At the r²SCAN shifted to the HSE06 gap with spin–orbit coupling level, trigonal CsBiCdBr6 (space group P312) shows a static index of refraction (electronic only) of 1.95, an optical dielectric constant of 3.79, a refractive index at a wavelength of 589 nm of 2.06, a birefringence Δn at long wavelengths of 0.030, a birefringence at 589 nm of 0.045 and an Abbe coefficient of 10.
According to v2-sregTM, tetragonal TaVTi4Ga2 (space group I4/mmm) has a density of states within about 0.2 eV of the Fermi energy of 1.153 states/eV per atom, a spin polarization near the Fermi level of -14.05 % and a maximum atom-resolved spin moment of 1.300 μ_B.